DFT-PBEsol run on PdPtBr₆ in No. 148 finished: elastic modulus C33 = 77.85 GPa, elastic modulus C44 = 8.27 GPa, polycrystalline Poisson's ratio ν (Hill average) = 0.371, polycrystalline longitudinal sound velocity = 2.821 km/s, transverse elastic wave velocity in the polycrystal = 1.276 km/s, θD^el = 148.0 K
DFT-PBEsol run on ScAlPAs in No. 9 finished: εs = 14
HSE12s run on C in R-3m, +1% uniaxial strain along [0001], other dimensions held finished: computed E_gap = 0.0 eV; vs observed: unstrained C (diamond, Fd-3m): band gap 5.45 eV
DFT-r2SCAN run on Mg14NiCu in Amm2 finished: number of electrons in occupied 3d states per Ni atom = 9.1, nickel 3d band centre (filled states only, Fermi level at zero) = -1.36 eV, number of electrons in occupied 3d states per Cu atom = 9.9, copper 3d band centre (filled states only, Fermi level at zero) = -3.07 eV
DFT-r2SCAN run on BaSi₂O₅ in No. 62 finished: mass-specific heat capacity at 300 K = 0.491 kJ/(kg K)
vdW-DF-cx run on cubic BaSnO₃, point defect Lu_Sn, on 1 of 8 sublattice sites (remark: doubtful) finished: total magnetization of the cell = 0.018 μ_B, maximum local spin moment = 0.002 μ_B
HSE06 + SOC run on Sc₄C₃ in No. 220 finished: undoped thermopower S at 600 K with relaxation time inversely proportional to the DOS = 741 uV/K, undoped thermopower S at 900 K with relaxation time inversely proportional to the DOS = 560 uV/K
HSEsol run on 4Hb-TaS₂ in No. 194, biaxially strained by -0.5% in the (0001) plane finished: average DOS within approximately ±0.4 eV of the Fermi level = 0.426 states/eV per atom
MACE-MPA-0+D3(BJ) (machine-learned potential) run on ScAl₃GeO₈ in No. 8 finished: G_VRH = 83.85 GPa, polycrystalline Young's modulus (Hill) = 215.0 GPa, ω_max(Γ) of the simulation cell = 832.6 cm⁻¹, polycrystalline Poisson's ratio ν (Hill average) = 0.282, polycrystalline longitudinal sound velocity = 8.468 km/s, transverse elastic wave velocity in the polycrystal = 4.664 km/s
DFT-r2SCAN run on SrCaYBiO₆ in No. 2 finished: rms displacement of Y along the a axis at 298 K = 0.067 Å, b-axis RMS displacement of Y at 298 K = 0.065 Å, rms displacement of Y along c at 298 K = 0.066 Å, rms displacement of Bi along the a axis at 298 K = 0.057 Å, b-axis RMS displacement of Bi at 298 K = 0.056 Å, rms displacement of Bi along c at 298 K = 0.058 Å
DFT-r2SCAN run on MgIr₃Si₇ in No. 167 finished: shortest Ir–Si bond length = 2.42 Å, shortest Mg–Ir bond length = 3.04 Å
DFT-r2SCAN run on Y₂AcS₄ in No. 63 finished: interband contribution to ε2 at 0.5 eV = 7.5, interband contribution to ε2 at 0.75 eV = 13, interband contribution to ε2 at 1 eV = 7.4, interband contribution to ε2 at 1.25 eV = 3.8, interband contribution to ε2 at 1.5 eV = 2.7, interband contribution to ε2 at 2 eV = 0.93